Simulation summary

r2SCAN+rVV10 predicts that Bi$_{2}$CsRbSr$_{2}$ in P4mm, no. 99 has a volume of the conventional unit cell of 288.5 Å³ and a number of formula units Z of 1.
r2SCAN+rVV10 gives Ag$_{2}$Br$_{6}$Te in R$\bar{3}$, no. 148 a volume of the conventional unit cell (hexagonal axes, Z = 3) of 783.0 Å³.
r2SCAN+rVV10 predicts that O$_{6}$Si$_{2}$Zr in C2/c, no. 15 has a volume of the conventional unit cell of 457.2 Å³ and a number of formula units Z of 4.
PET-MAD-S 1.6 (machine-learned potential) predicts that HgMg$_{5}$SSe$_{3}$Te$_{2}$ in Cm, no. 8 has a volume of the conventional unit cell (Z = 2) of 683.7 Å³.
SevenNet-0 (machine-learned potential) gives In2Ga3AlSb6 in Pm a volume of the conventional unit cell of 386.6 Å³, a number of atoms in the cell of 12 and a volume per atom of 32.22 Å³.
DFT-LDA gives wurtzite InN a volume of the conventional unit cell (Z = 2) of 61.08 Å³.
SCAN+rVV10 predicts that CTe$_{2}$ in Pa$\bar{3}$, no. 205 has a volume of the conventional unit cell of 419.5 Å³ and a number of atoms in the cell of 12.
PET-OMAD-S+D3(BJ) (machine-learned potential) predicts that Ga$_{2}$SeTe$_{2}$ in Cm, no. 8 has a volume of the conventional unit cell of 530.7 Å³ and a number of atoms in the cell of 20.
DFT (PBE) predicts that Na2SeO in P31m has a volume of the conventional unit cell (12 atoms) of 242.0 Å³.
r2SCAN+U gives Np$_{2}$O$_{6}$U in Immm, no. 71 a volume of the conventional unit cell (Z = 2) of 243.2 Å³ and a volume per atom of 13.51 Å³.
DFT (PBEsol) gives Hf3TiC2O2 in P-3m1 a volume of the conventional unit cell of 185.4 Å³ and a number of formula units Z of 2.
r2SCAN meta-GGA gives CaNb2O5 in Pmmn a volume of the conventional unit cell of 219.8 Å³ and a number of atoms in the cell of 16.
PET-OMat-S (machine-learned potential) gives B2SbP in P-4m2 a volume of the conventional unit cell (Z = 1) of 59.21 Å³.
HSE06 hybrid DFT predicts that AlLuO$_{3}$ in Ia$\bar{3}$, no. 206 has a volume of the conventional unit cell (Z = 32) of 1803 Å³.
SevenNet-l3i5 (machine-learned potential) predicts that CuPt in P6$_{3}$/mmc, no. 194 has a volume of the conventional unit cell (4 atoms) of 56.10 Å³.
r2SCAN+rVV10 gives La$_{2}$O$_{5}$Sb in P$\bar{1}$, no. 2 a volume of the conventional unit cell of 498.2 Å³, a number of atoms in the cell of 32 and a volume per atom of 15.57 Å³.